DFT results

r2SCAN with HSE06 band edges gives the point defect La_Sr in SnCaSr in Pnma, orthorhombic a (+/0) donor level above the valence band of 0.66 eV and a (+/0) donor level below the conduction band of 0.01 eV.